Calculated properties

formula & space group & theory & remark & result \\
\hline
Hf2 Rh3 Y1 & P4/mmm & DFT (PBEsol) & - & unit cell volume 107.2 Å³; number of formula units Z 1 \\
Rb2S & P42/mnm & DFT (r2SCAN) & - & unit cell volume (Z = 2) 285.1 Å³ \\
Pt1 Rh1 Sc2 & P4/mmm & DFT (r2SCAN) & - & conventional cell volume (Z = 1) 68.54 Å³ \\
Al1 As4 Ga3 & P3m1 & GFN1-xTB (tight binding) & - & cell volume V 187.3 Å³; number of formula units Z 1; volume per atom 23.41 Å³ \\
Cd1 Hg4 S1 Se4 & Imm2 & DFT (PBEsol) & - & unit-cell volume 559.5 Å³; number of atoms in the cell 20; volume per atom 27.98 Å³ \\
KAlTe2 & C2/c & r²SCAN+D3(BJ) & - & cell volume 570.7 Å³; number of formula units Z 4; volume per atom 35.67 Å³ \\
As2 Bi1 Ca3 H3 Zn3 & R3 & DFT (r2SCAN) & - & volume of the unit cell (hexagonal axes, 36 atoms) 656.5 Å³ \\
P9 Ti8 & P$\bar{3}$m1 & DFT (r2SCAN) & - & conventional cell volume 270.6 Å³; number of atoms in the cell 17; volume per atom 15.92 Å³ \\
AgZn & R-3m & DFT (PBE) & - & unit cell volume (hexagonal axes) 98.16 Å³; number of atoms in the cell 6 \\
Cd1 Mg1 O6 Sn2 & R3 & SevenNet-0+D3(BJ) (machine-learned potential) & - & unit cell volume (hexagonal axes, 30 atoms) 369.4 Å³ \\
Ir2 Ni1 O5 & Cc & r²SCAN+U & - & volume of the unit cell (32 atoms) 343.0 Å³; volume per atom 10.72 Å³ \\
tetragonal BaC2 & I4/mmm & PET-MAD (a learned potential that was trained on r²SCAN), at its own relaxed structure and not DFT's & - & unit-cell volume 139.1 Å³; number of formula units Z 2 \\
Zr2CN & C2/m & DFT (PBE) & - & volume of the unit cell (16 atoms) 201.6 Å³ \\
Co4 Ge1 Si1 & Pmn2$_1$ & SevenNet-0 (machine-learned potential) & - & unit-cell volume 134.6 Å³; number of formula units Z 2 \\
F3 H1 Mn2 & Cmcm & r²SCAN+U & - & unit cell volume 296.6 Å³; number of atoms in the cell 24 \\
MgCdZn2 & I4/mmm & DFT (r2SCAN) & - & conventional cell volume 140.7 Å³; number of atoms in the cell 8; volume per atom 17.59 Å³ \\
Cu2 Hg1 In2 S5 & Cm & hybrid DFT (HSE06) & - & cell volume 447.6 Å³; number of atoms in the cell 20 \\
Al1 Ga3 S3 Se1 & Cm & rev-vdW-DF2 & - & unit cell volume 361.4 Å³; number of formula units Z 2 \\
Ba2 N2 Ni1 & Fmmm & SevenNet-l3i5 (machine-learned potential) & - & conventional cell volume (Z = 4) 440.2 Å³; volume per atom 22.01 Å³ \\
C6 Ge4 Si3 Sn3 & Cm & DFT (PBEsol) & - & unit-cell volume 484.7 Å³; number of formula units Z 2 \\
Mo1 V3 W3 & P$\bar{1}$ & DFT (r2SCAN) & - & volume of the unit cell (14 atoms) 206.0 Å³ \\
C1 Pd8 Ta4 & Cmmm & DFT (r2SCAN) & - & volume of the conventional unit cell (26 atoms) 389.2 Å³ \\
AlB2-type manganese diboride & - & DFT (r2SCAN) & - & cell volume V (Z = 1) 23.61 Å³ \\
Mn7 S11 Zr2 & C2/m & r²SCAN+rVV10 & - & unit-cell volume 757.6 Å³; number of formula units Z 2; volume per atom 18.94 Å³ \\
WO3 & Pnma & hybrid DFT (HSE06) & - & unit cell volume (Z = 4) 232.6 Å³; volume per atom 14.54 Å³ \\
Li1 Lu1 O2 & I4$_1$/amd & DFT (r2SCAN) & - & cell volume (Z = 4) 189.3 Å³ \\
cubic lutetium oxide & - & PBEsol, at 300 K with vibrations, on the crystal relaxed again in that & - & cell volume V (80 atoms) 1107 Å³ \\
Ba2 Co1 O6 Os1 & Fm$\bar{3}$m & MACE-MPA-0 (machine-learned potential) & not the ground state & unit cell volume 554.4 Å³; number of atoms in the cell 40 \\
Co1 Mn1 Sb4 & P2/m & DFT (PBE) & - & cell volume 127.9 Å³; number of formula units Z 1 \\
Ni2 Pd1 & P$\bar{3}$m1 & SevenNet-l3i5 (machine-learned potential) & - & cell volume (Z = 1) 38.01 Å³ \\
Ni2 Ti2 V1 Zr3 & C2 & DFT (PBEsol) & - & conventional cell volume (Z = 2) 259.8 Å³; volume per atom 16.24 Å³ \\
K1 La1 Sn1 & P4/nmm & DFT (r2SCAN) & - & conventional cell volume 271.4 Å³; number of atoms in the cell 6 \\